Calculations on the (105) face of BaPt₂B₂ in I4/mmm, tetragonal with LDA yield a work function of 3.21 eV. Calculations on Rb₂SrMnBr₆ in Fm-3m, cubic with r2SCAN+U+rVV10 yield a distance to the next valence band of its spin of 0.00 eV. With HSE06, we obtain for LiHoMgWN₄ in Pna2₁, orthorhombic (remark: 4f levels left out) a calculated band gap of 3.92 eV. With r²SCAN, we obtain for CaCdPb in P-62m, hexagonal an interband ε2 (0.5 eV) of 5.7, an interband ε2 (0.75 eV) of 10, an interband ε2 (1 eV) of 16, an interband ε2 (1.25 eV) of 40, an interband ε2 (1.5 eV) of 35 and an interband ε2 (2 eV) of 30. Calculations on Li2Sr2Zn15 in R-3m with r²SCAN yield a net moment of 0.00 μB/atom. With r²SCAN, we obtain for Rh₂HfGe in I4/mmm, tetragonal a calculated band gap with spin-orbit coupling of 0.00 eV. With GGA-PBEsol, we obtain for Ba3Sr4O7 in Immm (-1.2% uniaxial strain along [001]) a lowest optical phonon at the zone centre (negative if imaginary) of 55.59 cm⁻¹, a mean electronic relative permittivity of 4.080 and a long-wavelength refractive index (mean over directions) of 2.020. With HSE06, we obtain for CaZn₃Sn₄O₁₂ in Im-3, cubic a calculated least direct gap of 3.16 eV, a calculated band gap with spin-orbit coupling of 3.14 eV and a calculated least direct gap with spin-orbit coupling of 3.16 eV. Calculations on Br at the S position (Br_S) (site 9 of 9) in Sn₄PtS₉Se in Cm, monoclinic (5.56% Br) with TASK yield a calculated widest gap near the Fermi level of 1.647 eV and a calculated gap between filled and empty levels of 0.000 eV. With GGA-PBEsol, we obtain for In₆AlP₅Sb₂ in R3m, rhombohedral (+2.4% biaxial strain in the (0001) plane) an energy relative to the unstrained cell of 11.03 meV/atom and a mean in-plane stress, positive in tension of 2.640 GPa. With r2SCAN+rVV10, we obtain for Cu₃(TeO₃)₂Cl₂ in C2/m, monoclinic an energy above hull of 21 meV/atom, a cohesive energy of 3.80 eV/atom, a density of 4.75 g/cm³ and a formation energy with spin-orbit coupling of -0.938 eV/atom. With Stillinger-Weber (force field), we obtain for ordered Hg₀.₄Zn₀.₆S₀.₂Te₀.₈ in R3m, rhombohedral a shear modulus (Hill average) of 17.35 GPa, a Young's modulus (Hill average) of 46.85 GPa, an elastic constant C11 of 71.14 GPa, an elastic constant C12 of 39.74 GPa, an elastic constant C13 of 40.16 GPa and an elastic constant C33 of 89.41 GPa. Calculations on Y2Pt4GaGe3 in P-4m2 with r²SCAN yield a unscreened plasma energy of free electrons of 4.70 eV, a least unscreened plasma energy over polarisations of 3.37 eV, a lowest plasmon of 15.82 eV, a plasmonic quality −ε1/ε2 at 633 nm of 0.35, a sunlight absorbed by an opaque piece of 41 % and a daylight through a 10 nm film of 40 %. Calculations on HoCuPb in P6₃mc, hexagonal with r2SCAN + spin-orbit coupling (remark: The undoped crystal's own electrons and holes change the coefficient by 10 μV/K or more up to 10²⁰ per cm³ at 300 K, up to 10²⁰ at 600 K and up to 10²¹ at 900 K, and the second set's often at heavier doping and lower temperature too. Those values, of which some even have their sign reversed, hang on the overlap, and on giving electrons and holes the same relaxation time. r2SCAN can close a real gap. In the DFT code and without spin-orbit coupling, HSE06 gives these bands no gap) yield a undoped Seebeck coefficient with scattering by density of states (300 K) of 5 μV/K, a undoped Seebeck coefficient with scattering by density of states (600 K) of 14 μV/K and a undoped Seebeck coefficient with scattering by density of states (900 K) of 18 μV/K. With PET-MAD-S 1.6 (machine-learned potential), we obtain for Zn4SeSPo2 in I-4 (+3% uniaxial strain along [110]) a lowest optical phonon at the zone centre (negative if imaginary) of 53.50 cm⁻¹. Calculations on Ni₂Ga₂Se₅ in P-3m1, trigonal with rVV10 yield a calculated band gap of 0.00 eV.